Task: estimate the r2SCAN result for Tb2O(SeO3)2 (P4_2/ncm).
Answer: compression modulus 115 GPa

Task: estimate the r2SCAN result for Cu2HfIn (P6_3/mmc).
Answer: compression modulus 134 GPa

Q: What does PBEsol give for Sc2AsSe (P6_3/mmc)?
A: The compression modulus is 91 GPa.

Q: What does WC give for TiZnIn2 (P4/mmm) (remark: doubtful: differences from other cells or methods may come from unequal k-meshes, smearings or other settings)?
A: The compression modulus is 98 GPa.

Q: What does r2SCAN give for TaMo4N3 (P-6m2)?
A: The compression modulus is 328 GPa.

Task: estimate the r2SCAN+U result for Rb3NbO4 (Pnma) (no spin).
Answer: compression modulus 28 GPa

Q: What does r2SCAN give for La2AlGe2 (C2/m)?
A: The compression modulus is 66 GPa.

Task: estimate the PET-OMat-S+D3(BJ) (machine-learned potential) result for Ba3Zn2NiO6 (C2).
Answer: compression modulus 87 GPa